Computed values

r²SCAN gives orthorhombic BiRh₂O₅ (space group Pnma) an interband part of Im ε(ω) at a photon energy of 3 eV of 6.7 and an interband part of Im ε(ω) at a photon energy of 5 eV of 7.9.
r²SCAN gives tetragonal Ca₂Pd₃GeSi₄ (space group P-4m2) an interband part of Im ε(ω) at a photon energy of 0.5 eV of 88, an interband part of Im ε(ω) at a photon energy of 0.75 eV of 46, an interband part of Im ε(ω) at a photon energy of 1 eV of 24, an interband part of Im ε(ω) at a photon energy of 1.25 eV of 21, an interband part of Im ε(ω) at a photon energy of 1.5 eV of 19 and an interband part of Im ε(ω) at a photon energy of 2 eV of 16.
r²SCAN predicts that orthorhombic La₃Cu₄P₄ (space group Immm) has an interband part of Im ε(ω) at a photon energy of 0.5 eV of 31, an interband part of Im ε(ω) at a photon energy of 0.75 eV of 24, an interband part of Im ε(ω) at a photon energy of 1 eV of 24, an interband part of Im ε(ω) at a photon energy of 1.25 eV of 17, an interband part of Im ε(ω) at a photon energy of 1.5 eV of 12 and an interband part of Im ε(ω) at a photon energy of 2 eV of 17.
r²SCAN gives Sc2Ag2In (space group P4/mbm) an interband part of Im ε(ω) at a photon energy of 3 eV of 10 and an interband part of Im ε(ω) at a photon energy of 5 eV of 5.9.
r²SCAN gives tetragonal Y₄Co₃Al₁₆ (space group P4/mmm) an interband part of Im ε(ω) at a photon energy of 0.5 eV of 34, an interband part of Im ε(ω) at a photon energy of 0.75 eV of 35, an interband part of Im ε(ω) at a photon energy of 1 eV of 41, an interband part of Im ε(ω) at a photon energy of 1.25 eV of 28, an interband part of Im ε(ω) at a photon energy of 1.5 eV of 29 and an interband part of Im ε(ω) at a photon energy of 2 eV of 24.
r²SCAN+rVV10 predicts that RbLiSnSb2 (space group I-4m2) has an interband part of Im ε(ω) at a photon energy of 0.5 eV of 5.2, an interband part of Im ε(ω) at a photon energy of 0.75 eV of 8.4, an interband part of Im ε(ω) at a photon energy of 1 eV of 4.9, an interband part of Im ε(ω) at a photon energy of 1.25 eV of 2.9, an interband part of Im ε(ω) at a photon energy of 1.5 eV of 2.5 and an interband part of Im ε(ω) at a photon energy of 2 eV of 4.0.
r²SCAN predicts that Hf3RhAu2Al3 (space group P-62m) has an interband part of Im ε(ω) at a photon energy of 0.5 eV of 34, an interband part of Im ε(ω) at a photon energy of 0.75 eV of 32, an interband part of Im ε(ω) at a photon energy of 1 eV of 30, an interband part of Im ε(ω) at a photon energy of 1.25 eV of 27, an interband part of Im ε(ω) at a photon energy of 1.5 eV of 30 and an interband part of Im ε(ω) at a photon energy of 2 eV of 18.
r²SCAN predicts that hexagonal Sc₄AuC₂P (space group P-6m2) has an interband part of Im ε(ω) at a photon energy of 3 eV of 11 and an interband part of Im ε(ω) at a photon energy of 5 eV of 7.7.
r²SCAN gives orthorhombic Y₂SiP (space group Cmcm) an interband part of Im ε(ω) at a photon energy of 3 eV of 13 and an interband part of Im ε(ω) at a photon energy of 5 eV of 8.1.
r²SCAN predicts that YCoIn5 (space group P4/mmm) has an interband part of Im ε(ω) at a photon energy of 0.5 eV of 37, an interband part of Im ε(ω) at a photon energy of 0.75 eV of 36, an interband part of Im ε(ω) at a photon energy of 1 eV of 29, an interband part of Im ε(ω) at a photon energy of 1.25 eV of 26, an interband part of Im ε(ω) at a photon energy of 1.5 eV of 26 and an interband part of Im ε(ω) at a photon energy of 2 eV of 39.
r²SCAN gives tetragonal NbIr₄Al₅ (space group P4/mmm) an interband part of Im ε(ω) at a photon energy of 3 eV of 13 and an interband part of Im ε(ω) at a photon energy of 5 eV of 8.1.
r²SCAN gives Nb3Ag2 (space group I4/mmm) an interband part of Im ε(ω) at a photon energy of 0.5 eV of 40, an interband part of Im ε(ω) at a photon energy of 0.75 eV of 47, an interband part of Im ε(ω) at a photon energy of 1 eV of 39, an interband part of Im ε(ω) at a photon energy of 1.25 eV of 35, an interband part of Im ε(ω) at a photon energy of 1.5 eV of 28 and an interband part of Im ε(ω) at a photon energy of 2 eV of 30.
r²SCAN gives Y3Pd3InAl2 (space group Amm2) an interband part of Im ε(ω) at a photon energy of 3 eV of 12 and an interband part of Im ε(ω) at a photon energy of 5 eV of 7.5.
r²SCAN gives tetragonal RuNbO₄ (space group I4₁md) an interband part of Im ε(ω) at a photon energy of 0.5 eV of 11, an interband part of Im ε(ω) at a photon energy of 0.75 eV of 11, an interband part of Im ε(ω) at a photon energy of 1 eV of 10, an interband part of Im ε(ω) at a photon energy of 1.25 eV of 4.0, an interband part of Im ε(ω) at a photon energy of 1.5 eV of 1.5 and an interband part of Im ε(ω) at a photon energy of 2 eV of 5.1.
r²SCAN gives rhombohedral Y₃Mg₈ (space group R-3m) an interband part of Im ε(ω) at a photon energy of 3 eV of 11 and an interband part of Im ε(ω) at a photon energy of 5 eV of 4.1.
r²SCAN predicts that La3Cu2Ag2 (space group C2/m) has an interband part of Im ε(ω) at a photon energy of 3 eV of 8.4 and an interband part of Im ε(ω) at a photon energy of 5 eV of 4.7.